First-principles data

r2SCAN+rVV10 gives C<sub>15</sub>H<sub>10</sub>BrFO [P-1] a m<sub>e</sub>* at 13° from the (010) plane normal of 1.9 m_e and an effective electron mass at 13° to the a direction of 13 m_e.

r2SCAN meta-GGA predicts that LaCrO4F [C2/m] has an electron effective mass along an axis tilted 4 degrees from [10−1] of 2.1 m_e, a m<sub>e</sub>*[010] of 2.5 m_e and an electron effective mass along an axis tilted 16 degrees from [101] of 2.5 m_e.

r2SCAN+rVV10 gives Cs<sub>2</sub>ReIBr<sub>5</sub> [I4mm] a conduction-band effective mass parallel to the ab plane of 1.7 m_e.

r2SCAN+rVV10 predicts that C<sub>15</sub>H<sub>16</sub>O<sub>5</sub> [P-1] has an effective electron mass at 14° to the a direction of 4.0 m_e and an electron effective mass along an axis tilted 3 degrees from [11−1] of 14 m_e.

r2SCAN meta-GGA predicts that Li<sub>3</sub>Ca<sub>2</sub>NbO<sub>6</sub> [C2/m] has an effective electron mass at 18° to the a direction of 2.0 m_e, an electron mass 18° off the ab-plane normal of 2.4 m_e and a m<sub>e</sub>*[010] of 4.8 m_e.

r2SCAN+rVV10 predicts that Ba2ZrSe4 [P21/m] has an electron mass 2° off the ab-plane normal of 0.56 m_e, a m<sub>e</sub>*[010] of 0.76 m_e and an effective electron mass at 2° to the a direction of 1.3 m_e.

r2SCAN+rVV10 gives Cs<sub>2</sub>NaInI<sub>4</sub> [P2/m] a m<sub>e</sub>*[010] of 0.39 m_e, an effective electron mass at 7° to the a direction of 0.56 m_e and an electron mass 7° off the ab-plane normal of 1.6 m_e.

r2SCAN meta-GGA predicts that Li<sub>2</sub>O<sub>2</sub> [Cmce] has an electron effective mass along the c axis of 0.98 m_e, a m<sub>e</sub>*[010] of 2.0 m_e and an electron effective mass along a of 3.1 m_e.

r2SCAN+rVV10 predicts that Ba8AuP5 [I-4] has a conduction-band effective mass parallel to the ab plane of 10 m_e and an electron effective mass along the c axis of 0.47 m_e.

r2SCAN+rVV10 gives KAgLaCl<sub>5</sub> [C2/c] an effective electron mass at 3° to the c direction of 33 m_e.

r2SCAN+U gives GaCrTaO<sub>6</sub> [P4<sub>2</sub>nm] a conduction-band effective mass parallel to the ab plane of 6.4 m_e and an electron effective mass along the c axis of 6.7 m_e.

r2SCAN+U predicts that Co<sub>2</sub>(SO<sub>4</sub>)<sub>3</sub> [R-3c] has a conduction-band effective mass parallel to the ab plane of 13 m_e and an electron effective mass along the c axis of 5.9 m_e.

r2SCAN+U+rVV10 predicts that KAg<sub>2</sub>CrCl<sub>6</sub> [R3] has a conduction-band effective mass parallel to the ab plane of 8.7 m_e and an electron effective mass along the c axis of 27 m_e.

r2SCAN+U predicts that Ba6Ni5O15 [R32] has a conduction-band effective mass parallel to the ab plane of 6.2 m_e and an electron effective mass along the c axis of 3.4 m_e.

r2SCAN meta-GGA gives MgAl2Si6O16 [P1] an electron effective mass along an axis tilted 30 degrees from [101] of 0.54 m_e, an electron effective mass along an axis tilted 20 degrees from [1−1−1] of 0.56 m_e and an electron effective mass along an axis tilted 18 degrees from [01−1] of 0.58 m_e.

r2SCAN+rVV10 predicts that C<sub>18</sub>H<sub>20</sub>O [P-1] has a conduction-band effective mass at 6° to the b direction of 8.7 m_e and an effective electron mass at 2° to the a direction of 17 m_e.

r2SCAN meta-GGA predicts that Ir<sub>2</sub>S<sub>3</sub> [Pbcn] has an electron effective mass along a of 0.82 m_e, an electron effective mass along the c axis of 0.88 m_e and a m<sub>e</sub>*[010] of 1.8 m_e.

r2SCAN+rVV10 predicts that Rb<sub>3</sub>Re<sub>2</sub>OBr<sub>10</sub> [I4/mmm] has a conduction-band effective mass parallel to the ab plane of 16 m_e and an electron effective mass along the c axis of 17 m_e.

r2SCAN+rVV10 gives ScInBr<sub>4</sub> [C2/m] a m<sub>e</sub>*[010] of 0.55 m_e and an electron effective mass along a of 2.5 m_e.

r2SCAN+rVV10 predicts that C<sub>14</sub>H<sub>12</sub>Br<sub>2</sub>HgN<sub>2</sub>O<sub>4</sub> [C2/c] has an electron mass 12° off the ab-plane normal of 1.4 m_e, a m<sub>e</sub>*[010] of 2.7 m_e and an effective electron mass at 12° to the a direction of 4.3 m_e.

r2SCAN+rVV10 gives C<sub>7</sub>H<sub>6</sub>AgNO<sub>2</sub> [Pna2<sub>1</sub>] a m<sub>e</sub>*[010] of 6.8 m_e, an electron effective mass along the c axis of 9.6 m_e and an electron effective mass along a of 17 m_e.

r2SCAN+rVV10 predicts that TlBaSeBr [R-3m] has a conduction-band effective mass parallel to the ab plane of 0.77 m_e.

r2SCAN+U predicts that Na3TbMo2O6 [C2/m] has a m<sub>n</sub>* at 30° to the bc-plane normal of 0.44 m_e, a m<sub>e</sub>*[010] of 0.45 m_e and an effective electron mass at 30° to the c direction of 0.46 m_e.

r2SCAN+U gives SrZn<sub>2</sub>MnF<sub>8</sub> [I-4] a conduction-band effective mass parallel to the ab plane of 0.50 m_e and an electron effective mass along the c axis of 0.53 m_e.